Simulation summary

vdW-DF-cx gives Pd3Bi2Te2 in P3m1 a magnetic moment per atom of 0.00 μ_B/atom. r2SCAN+rVV10 gives V₄SiTe₈ in F4̄3m a Fermi-level DOS including spin-orbit effects of 0.80 per eV per atom. r²SCAN gives BaGdZn₃GaO₇ in P6₃mc an electron effective mass in the ab plane of 0.33 m0 and an electron effective mass along [001] of 0.33 m0. r²SCAN gives Ba₂ZnIn₄Al₃ in P4̄m2 an occupation n_5p per Ba atom of 5.9, an occupied Ba 5p band centre relative to EF of -13.80 eV, an occupation n_3d per Zn atom of 10, an occupied Zn 3d band centre relative to EF of -7.35 eV, an occupation n_5s per In atom of 1.2 and an occupied In 5s band centre relative to EF of -5.79 eV. HSE06+SOC gives electron transport in AgZnF₃ in R3̄c a Seebeck coefficient at 900 K and a carrier concentration of 1e+18 cm⁻³ of -531 μV K⁻¹, a Seebeck coefficient at 900 K and a carrier concentration of 1e+19 cm⁻³ of -335 μV K⁻¹ and a Seebeck coefficient at 900 K and a carrier concentration of 1e+20 cm⁻³ of -153 μV K⁻¹. r²SCAN predicts that cubic perovskite SrSiO₃ has a magnetic moment per atom of 0.00 μ_B/atom. r2SCAN shifted to the HSE06 gap gives Ti₂Ni₂GaSb in I4̄2d a theoretical absorption onset energy minus bandgap of 0.33 eV, a direct absorption onset at α = 10 μm⁻¹ of 1.45 eV, a direct optical absorption coefficient α at λ = 589 nm of 64 per μm and a η_max of an ideal 0.5 μm thick solar cell (direct transitions only) of 18.1 %. HSE06+SOC gives Tl₄O₃ in P2₁/m a thermoelectric power of the undoped crystal along its lowest-resistivity direction at 600 K of -642 μV K⁻¹, a thermoelectric power of the undoped crystal along its lowest-resistivity direction at 900 K of -457 μV K⁻¹, a Seebeck coeff. (intrinsic, 2nd most conductive direction, 600 K) of -540 μV K⁻¹, a Seebeck coeff. (intrinsic, 2nd most conductive direction, 900 K) of -440 μV K⁻¹, a S (undoped, third-best conducting axis, 600 K) of -401 μV K⁻¹ and a S (undoped, third-best conducting axis, 900 K) of -335 μV K⁻¹. r²SCAN gives Y2Be2SiO7 in P-421m an electric field gradient Vzz at Y of -12.3 ×10²¹ V/m², a (Vxx − Vyy)/Vzz at the Y site of 0.16, an electric field gradient Vzz at Be of -0.44 ×10²¹ V/m², a (Vxx − Vyy)/Vzz at the Be site of 0.61, a magnitude of CQ(Be) of 0.559 MHz and a frequency of the uppermost Be NQR line of 0.296 MHz. r2SCAN with HSE06 band edges gives H at an interstitial site in Ca₄P₆O₁₉ in P1̄ (at the chemical potential limit most favorable to the defect) a defect formation energy E^f for a mid-gap Fermi level of 1.32 eV. r²SCAN predicts that Pd₇AgSe₂ in I4/mmm has an electric field gradient Vzz at Ag of 0.08 ×10²¹ V/m² and a (Vxx − Vyy)/Vzz at the Ag site of 0.00. r²SCAN predicts that Zr4NiCu in Cmmm (on the lattice of Zr4PdCu) has a lowest zone-center optical phonon frequency (negative if imaginary) of 34.06 cm⁻¹. r2SCAN+rVV10 predicts that AlNSeBr₃ in P2₁/c has a formation enthalpy of -0.65 eV/atom. r2SCAN+U predicts that Ba₂MoO₄ in Immm has a maximum spin moment within an atomic sphere of 1.08 μB. r²SCAN gives CsErP4O12 in P21/c an occupation n_2p per O atom of 5.0 and a barycentre of the filled part of the O 2p band referenced to the valence band edge Ev of -2.69 eV. r²SCAN gives SrCuAgGe₂ in I4̄m2 a NN Ge–Ge separation of 2.50 Å, a shortest Ag–Ge bond length of 2.58 Å, a shortest Cu–Ge bond length of 2.58 Å and a shortest Sr–Ge bond length of 3.33 Å.